Formula & Symmetry & Theory & Result \\
\hline
Fe2Co3Ni3 & P-4m2 & PBE & cell volume (8 atoms) 88.54 Å³ \\
tetragonal CsO$_2$ & - & rev-vdW-DF2 & unit cell volume 136.7 Å³; number of atoms in the cell 6; volume per atom 22.78 Å³ \\
CaScAu$_4$Al$_2$ & R$\bar{3}$m, rhombohedral & r2SCAN & unit cell volume (hexagonal axes) 461.8 Å³; number of formula units Z 3; volume per atom 19.24 Å³ \\
RhGa$_2$Al$_6$ & P$\bar{6}$2m, hexagonal & PET-OMat-S (machine-learned potential) & unit-cell volume 150.1 Å³; number of formula units Z 1; volume per atom 16.68 Å³ \\
Sc$_2$SbAsO$_6$ & R3m, rhombohedral & r2SCAN & cell volume V (hexagonal axes) 440.4 Å³; number of formula units Z 3 \\
BaCaMnF$_7$ & P2$_1$/c, monoclinic & r2SCAN+U & unit-cell volume 571.2 Å³; number of formula units Z 4; volume per atom 14.28 Å³ \\
In$_2$Ga$_3$P$_4$As & Imm2, orthorhombic & PBEsol & volume of the conventional unit cell 453.0 Å³; number of atoms in the cell 20 \\
anatase-type SnO$_2$ & - & MS-B86bl & volume of the conventional unit cell (12 atoms) 168.1 Å³ \\
Ga$_3$AlN$_2$As$_2$ & R3m, rhombohedral & PBEsol & unit cell volume (hexagonal axes, 24 atoms) 397.3 Å³; volume per atom 16.55 Å³ \\
TiSnSe$_4$ & P2/m, monoclinic & LDA & cell volume V 135.3 Å³; number of formula units Z 1 \\
Li$_2$MgCl$_4$ & Imma, orthorhombic & r2SCAN+rVV10 & cell volume 553.6 Å³; number of atoms in the cell 28; volume per atom 19.77 Å³ \\
ScCl$_3$ & R$\bar{3}$, rhombohedral & optB86b-vdW & volume of the unit cell (hexagonal axes) 611.5 Å³; number of atoms in the cell 24 \\
MgNi$_3$Si$_2$ & P6$_3$/mmc, hexagonal & r2SCAN & volume of the conventional unit cell (Z = 2) 147.0 Å³ \\
Mo$_{12}$IrPt$_3$ & Fm$\bar{3}$, cubic & PBEsol & volume of the unit cell 972.9 Å³; number of formula units Z 4 \\
Ag$_5$PTe$_2$Se$_4$ & Amm2, orthorhombic & r2SCAN+rVV10 & unit cell volume 589.9 Å³; number of formula units Z 2 \\
In$_7$PAs$_4$Sb$_2$ & R3m, rhombohedral & PBEsol & unit cell volume (hexagonal axes, 42 atoms) 1241 Å³ \\